First-principles data

Formula & Space group & System & lab value & Functional & Remark & Result \\
\hline
Hf2Sn2Ge4SO15 & Cm & middle pair & - & HSE12+SOC & - & computed widest gap near the Fermi level 2.387 eV; computed gap between filled and empty levels 2.387 eV \\
P4O10 & I-43m & - & P4O10 (phase not stated): density 2300 kg/m³ (298 K), cohesive energy 4.9855 eV per atom (enthalpy of atomisation at 298.15 K) & DFT (r2SCAN) & - & density 1.95 g/cm³; energy above competing phases 42 meV/atom; cohesive energy 5.05 eV/atom \\
As2TeSe2 & #12 & point defect V_As, 4i Wyckoff site with reduced coordinates (0.12, 0, 0.43) & - & r²SCAN+rVV10 with HSE06 band edges & The perfect crystal gains by a distortion that a defect or a carrier set off in another calculation, so it is probably unstable at 0 K, and these numbers are for the undistorted form; From another starting structure this defect rearranged the whole cell, so a lower form exists, its energies are upper limits, and its levels may be wrong & transition level below conduction band (+1/-3) 0.53 eV \\
SrZn2In2 & #139 & - & - & DFT (r2SCAN) & - & interband ε2 (3 eV) 15; interband ε2 (5 eV) 4.0 \\
Ba(AsF6)(BF4) & Pnma & - & - & DFT (r2SCAN) & - & electrons per atom (filled shells, Ba 5p) 6.0; band centre from the valence band top (filled shells, Ba 5p) -8.24 eV; electrons per atom (filled shells, B 2p) 0.8; band centre from the valence band top (filled shells, B 2p) -3.99 eV; electrons per atom (filled shells, As 4s) 0.6; band centre from the valence band top (filled shells, As 4s) -8.63 eV \\
Ca2TeO5 & P21/c & - & - & DFT (r2SCAN) & - & electron density of states mass 0.61 m_e; effective density of conduction states at 300 K 1.2e+19 per cm³; distance to the next conduction band 0.36 eV; hole mass 8.3 m_e; hole density of states mass 16 m_e; effective density of valence states at 300 K 1.6e+21 per cm³ \\
Al2Se5 & #87 & +1% (001) biaxial strain, out-of-plane dimension fixed & - & DFT (PBEsol) & - & static dielectric constant 19.6 \\
Na3H2F & #15 & - & - & DFT (r2SCAN) & - & energy above hull 6 meV/atom; cohesive energy 2.63 eV/atom; density 1.90 g/cm³ \\
SmMnSbO & #129 & - & - & r²SCAN and PBEsol+U & - & highest polar longitudinal frequency 502 cm-1 \\
Dy3NiGaS7 & #173 & - & - & DFT (r2SCAN) & - & field gradient Vzz (Ni) 1.09 ×10²¹ V/m²; field gradient's asymmetry (Ni) 0.00; quadrupole coupling size (Ni) 4.27 MHz; highest NQR line (Ni) 2.14 MHz; field gradient Vzz (Ga) -0.30 ×10²¹ V/m²; field gradient's asymmetry (Ga) 0.00 \\
a-Zn0.42Ge0.3W0.2In0.08O1.74 & - & - & - & r²SCAN+rVV10 & a learned potential made the glass; this method failed its lab check; its conductivities tend to be low & Allen-Feldman thermal conductivity (100 K) 0.368 W/(m K); Allen-Feldman thermal conductivity (150 K) 0.467 W/(m K); Allen-Feldman thermal conductivity (200 K) 0.529 W/(m K); Allen-Feldman thermal conductivity (250 K) 0.572 W/(m K); Allen-Feldman thermal conductivity (400 K) 0.642 W/(m K); Allen-Feldman thermal conductivity (500 K) 0.666 W/(m K) \\
K2CaMgSb2 & P-4m2 & - & - & r²SCAN+rVV10 & - & quadrupole coupling size (Ca) 0.496 MHz; highest NQR line (Ca) 0.106 MHz; field gradient Vzz (Mg) 0.66 ×10²¹ V/m²; field gradient's asymmetry (Mg) 0.00; quadrupole coupling size (Mg) 3.17 MHz; highest NQR line (Mg) 0.952 MHz \\